When orthorhombic VCrO4 (start: r²SCAN) is calculated with spin-polarised G0W0@r2SCAN, the energy of the lowest unoccupied d state above the CBM (G0W0 from r2SCAN) is 0.00 eV.
We ran Boltzmann equation in r2SCAN+rVV10 on Sr2AsCl (R-3m) and found that its wave-like tunneling fraction of the lattice thermal conductivity at 300 K from the Boltzmann transport equation with r2SCAN is 4.60 %, its maximum-to-minimum directional phonon thermal conductivity ratio at 300 K from vdW-corrected r²SCAN is 1.73, its κ_lat along the lowest-conductivity axis (T = 300 K, r2SCAN+rVV10) is 1.21 W/m·K, its mean relative phonon linewidth at 300 K (dispersion-corrected r2SCAN) is 3.3 % and its orientation-averaged phonon thermal conductivity at 300 K from r²SCAN Boltzmann transport calculations is 1.79 W/m·K.